At the r2SCAN shifted to the HSE06 gap level, Tl2Sr3O6 (Pbam) shows an index of refraction for a-polarized light (589 nm) of 2.32, an index of refraction along b at a wavelength of 589 nm of 2.41 and an index of refraction for c-polarized light (589 nm) of 2.30.
At the r2SCAN meta-GGA level, a (001)-oriented surface of Sr2Au3Ga4Si (P-4m2) (a half layer of Au termination above 2 Ga) shows a workfunction of 4.5 eV.